Calculated properties

compound; space group; method; formation energy referenced to the Pna21 phases of AgInS2 and AgInSe2 [meV/atom]
Ag4In4Se3S5; P1; HSE06 hybrid DFT; 4.015